DFT results

| compound | space group | theory | heat of formation [eV per atom] |
|---|---|---|---|
| cubic Fe$_{4}$ThSb$_{12}$ | Im-3, no. 204 | DFT-r2SCAN | -0.10 |